Within r²SCAN + spin-orbit coupling, holes in La2SrSe4 in I-42d, #122 is found to have a Seebeck coefficient at 900 K (doping 1e+18 per cm³) of 719 μV/K, a Seebeck coefficient at 900 K (doping 1e+19 per cm³) of 521 μV/K, a Seebeck coefficient at 900 K (doping 1e+20 per cm³) of 327 μV/K and a Seebeck coefficient at 900 K (doping 1e+21 per cm³) of 152 μV/K.

Ca2Ba2P2S in I4/mmm, #139 was studied in r²SCAN+rVV10, where its quadrupole coupling size (S) equals 3.69 MHz and its highest NQR line (S) equals 1.84 MHz.

CaLa2GeN in P4/mmm was studied in r²SCAN, where its nearest neighbours (Ca–N) equals 2.41 Å, its nearest neighbours (La–N) equals 2.51 Å and its nearest neighbours (La–Ge) equals 3.48 Å.

SnHgTl2Te4 in I-42m, #121 (light: sun, lifetime: 1, gap: HSE06, bands: semilocal, shift: 0.17) was studied in HSE06, with r²SCAN's spin-orbit correction and a shift set by hand (remark: with an input set by hand), where its calculated band gap in the cell equals 0.85 eV.

Within PET-OMAD-S (machine-learned potential), Ga2ScY5O2 in Amm2, #38 (+4.5% shear strain between [010] and [100]) is found to have an energy relative to the unstrained cell of 6.516 meV/atom and a shear stress of 2.377 GPa.

filled skutterudite Fe4LaSb12 was studied in LDA, where its energy of formation equals -0.28 eV/atom.

Zr2NaAsTe2 in R-3m, #166 was studied in r²SCAN, where its density equals 5.87 g/cm³, its energy above competing phases equals -44 meV/atom, its cohesive energy equals 4.55 eV/atom and its states at Fermi level equals 0.31 per eV per atom.

Within r²SCAN, dilute Si-site B in CoFeSi in Pnma, #62 is found to have a change of volume of -5.5 Å³ per solute atom.

Within r²SCAN, MgY4 in I4/mmm, #139 is found to have a permittivity at 633 nm (ε1) of 2.1 and a permittivity at 633 nm (ε2) of 15.

NbHfBiO6 in P42nm, #102 was studied in r²SCAN, where its elastic constant (C11) equals 232 GPa, its elastic constant (C12) equals 168 GPa, its elastic constant (C13) equals 128 GPa, its elastic constant (C33) equals 387 GPa, its elastic constant (C44) equals 62.5 GPa and its elastic constant (C66) equals 181 GPa.

Within r²SCAN+rVV10, Au(110) grown on MgAl2O4(110) is found to have a shortest distance across of 2.21 Å and an interface dipole of 0.35 eV.

Within PET-MAD-S 1.6 (machine-learned potential), WYF6 in Fm-3m, #225 is found to have a volume of 18.8 Å³/atom.

RbZn3(CO3)4 in R32 was studied in r²SCAN, where its mean Bader charge (Rb) equals 0.88 e, its mean Bader charge (Zn) equals 1.50 e, its mean Bader charge (C) equals 2.39 e and its mean Bader charge (O) equals -1.24 e.

Within r²SCAN, VSb2 on Ge(110) is found to have an interface energy of 0.92 J/m².

Within r²SCAN, Au6Pd5Hf in Immm, #71 is found to have a calculated band gap with spin-orbit coupling of 0.00 eV.

Mo4Gd2O15 in P-1, #2 was studied in r²SCAN, where its mean electron mass equals 21.00 m_e.

Within r²SCAN, Ta2MgN4 in Cmcm, #63 is found to have a static permittivity of 227.0.

Within r²SCAN+rVV10, C8H6Br2HgN4 in P21/c, #14 is found to have a shear modulus of 5.7 GPa, a Young's modulus of 15.2 GPa, a Poisson ratio of 0.32, a density of 3.20 g/cm³, a hydrostatic bulk modulus of 13.4 GPa and a universal anisotropy index of 4.6.

Within r²SCAN shifted to the HSE06 gap, Pb2Nb2O15Se4 in C2/c, #15 is found to have a refractive index at 589 nm (along b) of 2.06, a refractive index at 589 nm (at 21° from a) of 2.11 and a refractive index at 589 nm (at 16° from c) of 2.13.

S-site N in TmCsS2 in R-3m, #166 was studied in r²SCAN+rVV10 with HSE06 band edges, where its emission width at 300 K (electron capture at charge 0) equals 0.47 eV.

Within r²SCAN, half-Heusler SnPtHf (remark: signs depend on the cell's orientation) is found to have an ions' part of the Pockels coefficient (r41) of -0.76 pm/V.

The (01-18) surface of CoCO3 in R-3c (ending in O over CoCO) was studied in r²SCAN+U, where its surface energy equals 0.79 J/m2.

ScPt(110) grown on TiC(100) was studied in r²SCAN+rVV10, where its work of separation equals 2.36 J/m², its shortest distance across equals 2.10 Å and its contact potential equals -0.96 eV.

Within r²SCAN+rVV10 with HSE06 band edges, InGaO3(10-12)/SiC2N4(100) is found to have a valence offset (film less substrate) of -0.17 eV and a conduction offset (film less substrate) of -2.44 eV.

Nb2CoSr3O9 in C2/m, #12 was studied in r²SCAN+U shifted to the HSE06 gap, where its refractive index at 589 nm (along c) equals 2.20, its refractive index at 589 nm (at 15° from b) equals 2.22 and its refractive index at 589 nm (at 15° from a) equals 2.22.

Within LDA, Sc7MoN8 in P4/mmm (far pair) is found to have a density of states within about 0.4 eV of the Fermi level of 0.204 states/eV per atom.

Y2Rh5Zn2Sn in P4/mbm was studied in r²SCAN, where its field gradient Vzz (Sn) equals 1.42 ×10²¹ V/m² and its field gradient's asymmetry (Sn) equals 0.00.

Within r²SCAN, YSeO3F in P21/c, #14 is found to have a highest polar longitudinal frequency of 872 cm-1.

K2TiI4Cl2 in C2/m was studied in r²SCAN+rVV10, where its nearest neighbours (Ti–Cl) equals 2.31 Å, its nearest neighbours (Ti–I) equals 2.78 Å and its nearest neighbours (K–Cl) equals 3.26 Å.

Within r²SCAN shifted to the HSE06 gap, Ca2YSbO6 in R-3 is found to have a refractive index at 589 nm (across c) of 1.90 and a refractive index at 589 nm (along c) of 1.87.

Within r²SCAN, YIrSe3 in Pnma is found to have a calculated band gap of 1.01 eV.

tetragonal LaC2 was studied in r²SCAN, where its daylight through a 10 nm film equals 89 %, its width of hyperbolic range equals 0.05 eV and its mean interband ε2 from 800 to 2500 nm equals 2.9.